Hf<sub>6</sub>Sc<sub>3</sub>Hg<sub>4</sub>N<sub>8</sub> [P-3m1, trigonal] | r2SCAN | unit cell volume (Z = 1) 301.3 Å³
Rh<sub>3</sub>Ni<sub>3</sub>Se<sub>8</sub> [R-3m, rhombohedral] | r2SCAN | unit cell volume (hexagonal axes, Z = 3) 774.9 Å³